Compound & Space group & Theory & Remark & Bulk over shear modulus & Longitudinal sound speed [km/s] & Transverse sound speed [km/s] & Mean sound speed [km/s] & Debye temperature [K] & Minimum lattice thermal conductivity [W/(m K)] \\
\hline
Sc$_{2}$MoCr & P4mm, tetragonal & r²SCAN & metallic, and in good metals electrons carry most of the heat & 1.77 & 5.03 & 2.85 & 3.17 & 356 & 0.85 \\
Zr$_{6}$MnAg & I4/mmm, tetragonal & r²SCAN & metallic, and in good metals electrons carry most of the heat & 2.65 & 4.51 & 2.26 & 2.53 & 272 & 0.65 \\
half-Heusler ZrNiGe & F$\bar{4}$3m, cubic & r²SCAN & - & 1.70 & 6.03 & 3.46 & 3.85 & 448 & 1.1 \\
Pd$_{5}$S$_{2}$ & C2/c, monoclinic & r²SCAN & metallic, and in good metals electrons carry most of the heat & 5.15 & 4.24 & 1.67 & 1.89 & 227 & 0.69 \\
Ta2Co2Zn & P4/mbm & r²SCAN & metallic, and in good metals electrons carry most of the heat & 2.21 & 4.91 & 2.61 & 2.92 & 358 & 0.96 \\
NiTiWO$_{6}$ & P$\bar{3}$1c, trigonal & r²SCAN+U & - & 1.95 & 6.37 & 3.52 & 3.92 & 529 & 1.5 \\
Mg$_{5}$AuZn$_{2}$ & I4/mcm, tetragonal & r²SCAN & metallic, and in good metals electrons carry most of the heat & 1.89 & 4.46 & 2.48 & 2.77 & 308 & 0.74 \\
LiBa$_{3}$Ir$_{2}$O$_{9}$ & P6$_{3}$/mmc, hexagonal & r²SCAN & - & 2.23 & 4.34 & 2.30 & 2.57 & 318 & 0.86 \\